1. TaIr in Pmma, #51: r²SCAN absorption of a small sphere in water (400 to 700 nm) 11 μm²/μm³, absorption of a small sphere in water (700 to 1350 nm) 5.6 μm²/μm³